Simulation summary

r2SCAN+rVV10 predicts that Rb4CePa3S12 [Im-3m] has an energy above the convex hull of 56 meV/atom, a cohesive energy per atom of 5.00 eV atom⁻¹, a density of states at the Fermi level of 0.34 per eV per atom, an unrenormalised electronic heat capacity coefficient of 16.2 mJ/(mol K²), a crystal density of 4.44 g cm⁻³ and a formation enthalpy with spin-orbit coupling of -1.749 eV atom⁻¹.
r²SCAN gives Ca2Ag3GaAl4 [P-4m2] an energy above the convex hull of 63 meV/atom, a cohesive energy per atom of 3.28 eV atom⁻¹, a density of states at the Fermi level of 0.42 per eV per atom, an unrenormalised electronic heat capacity coefficient of 10.0 mJ/(mol K²) and a crystal density of 4.72 g cm⁻³.
r²SCAN predicts that UTcC2 [Pnma] has an energy above the convex hull of 0.0 meV/atom, a cohesive energy per atom of 7.01 eV atom⁻¹, a density of states at the Fermi level of 0.50 per eV per atom, an unrenormalised electronic heat capacity coefficient of 4.68 mJ/(mol K²), a crystal density of 12.13 g cm⁻³ and a formation enthalpy with spin-orbit coupling of -0.313 eV atom⁻¹.
r2SCAN+rVV10 predicts that La3N2 [R-3m] has an energy above the convex hull of 9 meV/atom, a cohesive energy per atom of 5.74 eV atom⁻¹, a density of states at the Fermi level of 0.61 per eV per atom, an unrenormalised electronic heat capacity coefficient of 7.20 mJ/(mol K²) and a crystal density of 6.49 g cm⁻³.
r2SCAN+rVV10 predicts that In3GaBi [P21/m] has an energy above the convex hull of 58 meV/atom, a cohesive energy per atom of 2.66 eV atom⁻¹, a density of states at the Fermi level of 0.34 per eV per atom, an unrenormalised electronic heat capacity coefficient of 4.00 mJ/(mol K²), a crystal density of 7.80 g cm⁻³ and a formation enthalpy with spin-orbit coupling of 0.045 eV atom⁻¹.
r²SCAN gives Ni2RuIr2 [Immm] an energy above the convex hull of 59 meV/atom, a cohesive energy per atom of 5.94 eV atom⁻¹, a density of states at the Fermi level of 1.21 per eV per atom, an unrenormalised electronic heat capacity coefficient of 14.20 mJ/(mol K²), a crystal density of 15.7 g cm⁻³ and a formation enthalpy with spin-orbit coupling of 0.020 eV atom⁻¹.
r²SCAN predicts that Ca3IrC4 [C2/m] has an energy above the convex hull of 32 meV/atom, a cohesive energy per atom of 5.77 eV atom⁻¹, a density of states at the Fermi level of 0.24 per eV per atom, an unrenormalised electronic heat capacity coefficient of 4.56 mJ/(mol K²), a crystal density of 4.64 g cm⁻³ and a formation enthalpy with spin-orbit coupling of -0.281 eV atom⁻¹.
r2SCAN+rVV10 predicts that ordered YTe0.75S0.25 [Cmmm] has an energy above the convex hull of 54 meV/atom, a cohesive energy per atom of 5.22 eV atom⁻¹, a density of states at the Fermi level of 0.37 per eV per atom, an unrenormalised electronic heat capacity coefficient of 1.76 mJ/(mol K²), a crystal density of 5.92 g cm⁻³ and a formation enthalpy with spin-orbit coupling of -1.720 eV atom⁻¹.